Simulation summary

* hexagonal Ni2Al2Si [P63/mmc]: PBE magnetic moment 0.00 μB/formula unit
* rhombohedral Ta2Re4Fe6Os [R-3m]: r2SCAN total spin moment 0.00 μB/formula unit
* cubic Pb3Bi [Pm-3m]: r2SCAN+rVV10 total spin moment 0.00 μB per formula unit
* cubic TiCr4Re24 [I-43m]: PBE (remark: another spin order may be lower) total magnetic moment 9.25 μB/formula unit
* monoclinic NaSr2TeO6 [P21/c]: r2SCAN magnetic moment 1.0 μB/formula unit
* RbKCoF4 [P-1]: PBE+U (remark: another spin order may be lower) net moment 3.00 μB/formula unit
* cubic RbBaHgAs [F-43m]: r2SCAN+rVV10 magnetic moment per formula unit 0.00 μB
* orthorhombic TmZn2 [Imma]: PBEsol (remark: other calculations of this phase find no net moment) total spin moment 1.35 μB per formula unit